According to r²SCAN, Sc$_2$NiSi$_2$ (space group C2/m, #12) has a m(Ni) of 0.05 μ_B. At the r²SCAN level, MnSc2PuO8 (space group Cmmm) shows a m(Mn) of 2.48 μ_B and a m(Pu) of 2.15 μ_B. At the r2SCAN+U level, Na3NpF8 (space group I4/mmm) shows a m(Np) of 1.79 μ_B. At the r²SCAN level, Li$_3$Pu$_2$HfSe$_6$ (space group C2/m, #12) shows a m(Pu) of 5.05 μ_B and a m(Hf) of 0.14 μ_B. At the r2SCAN+U level, Li4CeCu3F12 (space group Im-3) shows a m(Ce) of 0.96 μ_B and a m(Cu) of 0.55 μ_B. According to r2SCAN+U, TlInPuCl$_6$ (space group Pc, #7) has a m(Pu) of 3.88 μ_B. At the r2SCAN+U level, Sr$_3$CeTi$_4$O$_{12}$ (space group Pm, #6) shows a m(Ce) of 0.93 μ_B. At the r2SCAN+U+rVV10 level, KCrSn$_2$Br$_8$ (space group P$\bar{1}$, #2) shows a m(Cr) of 2.89 μ_B.